Calculated properties

According to MACE-MPA-0 (machine-learned potential), rhombohedral Pb3Si (lead silicide) (R3m) has a unit cell volume (hexagonal axes, 12 atoms) of 429.5 Å³ and a volume per atom of 35.79 Å³.
According to r2SCAN meta-GGA, MgTi5N6 (C2/m) has a volume of the conventional unit cell (Z = 2) of 227.8 Å³.
At the r2SCAN meta-GGA level, monoclinic intermetallic AgAu5Zn4 (C2/m) shows a conventional cell volume of 320.4 Å³ and a number of atoms in the cell of 20.
At the DFT (PBEsol) level, orthorhombic Zr2AlSiGe (Imm2) shows a unit cell volume (Z = 2) of 173.4 Å³.
According to MS-PBEl, rhombohedral AuAlSe2 (gold aluminum selenide) (R-3m) has a cell volume V (hexagonal axes, Z = 3) of 279.1 Å³.
At the r2SCAN meta-GGA level, tetragonal intermetallic Mo3CuAl4 (P4/mmm) shows a volume of the unit cell (Z = 1) of 116.6 Å³.
According to r2SCAN meta-GGA, tetragonal CrB has a volume of the conventional unit cell (Z = 8) of 131.8 Å³.
At the r2SCAN meta-GGA level, cubic intermetallic HfRe (Pm-3m) shows a volume of the unit cell of 34.70 Å³ and a number of formula units Z of 1.
At the HSE06+D3 level, L12 PdCu3 shows a volume of the unit cell of 47.96 Å³ and a number of atoms in the cell of 4.
At the DFT (PBEsol) level, tetragonal intermetallic Ir2RhNi (I-4m2) shows a cell volume V (Z = 2) of 104.4 Å³.
According to r2SCAN meta-GGA, HfSiCSn (P3m1) has a volume of the unit cell of 150.8 Å³ and a number of atoms in the cell of 8.
At the PET-OMAD-S (machine-learned potential) level, vacancy-ordered double perovskite Rb2TeCl6 (Fm-3m) shows a unit cell volume (36 atoms) of 1066 Å³.
At the r²SCAN+rVV10 level, monoclinic RbSc2Br6 (rubidium scandium bromide) (C2/m) shows a unit cell volume of 621.5 Å³, a number of atoms in the cell of 18 and a volume per atom of 34.53 Å³.
At the r2SCAN meta-GGA level, trigonal Ca2SF2 (P-3m1) shows a cell volume V of 86.75 Å³ and a number of formula units Z of 1.
At the DFT (PBE) level, V3Al3B5 (P63/mmc) shows a cell volume (22 atoms) of 248.6 Å³.
At the SevenNet-l3i5 (machine-learned potential) level, calcite-type AlBO3 shows a cell volume (hexagonal axes, 30 atoms) of 244.3 Å³.